DFT results

## AlLiO₈W₂ (#164)
r²SCAN results
median energy of optical excitations: 8.682 eV

## O₂Ti (#194)
HSE06+BSE results
median energy of optical excitations: 4.823 eV

## AgBC₄N₄ (#215), +1.6% biaxial strain in the (001) plane
GAM results
median energy of optical excitations: 7.747 eV
elastic strain energy: 0.129 meV atom⁻¹
⟨σ∥⟩ (tension positive): 0.105 GPa

## orthorhombic perovskite BiInO₃ (#33), +0.75% biaxial strain in the (100) plane
PBEsol results
median energy of optical excitations: 5.642 eV
elastic strain energy: 0.412 meV atom⁻¹
⟨σ∥⟩ (tension positive): 0.856 GPa

## ordered CsAl₀.₅Ga₀.₅C₂O₆ (#2), +2% uniaxial strain along [100]
PBEsol results
median energy of optical excitations: 11.96 eV
elastic strain energy: 1.836 meV atom⁻¹
tension-positive uniaxial stress: 2.380 GPa

## CsN₂Nb (#227)
PBEsol results
median energy of optical excitations: 3.812 eV

## PtS₃Se₃Zr₂ (#146)
rev-vdW-DF2 results
median energy of optical excitations: 2.430 eV
hole conductivity effective mass (directional harmonic mean): 0.425 mₑ

## AlBiCl₆ (#148)
r²SCAN results
median energy of optical excitations: 6.840 eV